Calculations on Li2ZnSi in F-43m with PBE yield a magnetic moment of 0.00 μB per formula unit.
Calculations on Y5C3H4 in R-3m with r²SCAN (remark: the magnetic order is undecided) yield a magnetic moment of 0.78 μB per formula unit.
With HSE06, we obtain for ZnGeMoO6 in P-421m a magnetic moment of 0.00 μB per formula unit.
Calculations on Y7ScO12 in C2/c with r²SCAN yield a magnetic moment of 0.00 μB per formula unit.